SrMgCu₂Ga₂ in P3̄m1 by SG4 (remark: doubtful: it includes the strain energy of another functional's geometry) → formation energy -0.3 eV per atom
Pt3AlB in R-3c by r²SCAN (remark: metallic, and in good metals electrons carry most of the heat) → bulk over shear modulus 4.00, longitudinal sound speed 4.44 km/s, transverse sound speed 1.92 km/s, mean sound speed 2.17 km/s, Debye temperature 270 K, minimum lattice thermal conductivity 0.81 W/(m K)